According to SevenNet-0 (machine-learned potential), ZrFe2Ge (Fm-3m) has a formation energy from the elements of -0.35 eV per atom. At the DFT-r2SCAN level, Hf3TaP4 (P3m1) shows a formation energy from the elements of -1.25 eV per atom. At the DFT-r2SCAN level, SrRuO5 (P6422) shows a formation energy from the elements of -1.50 eV per atom. According to rVV10, CaLaSe2 (R-3m) has a formation energy from the elements of -1.98 eV per atom.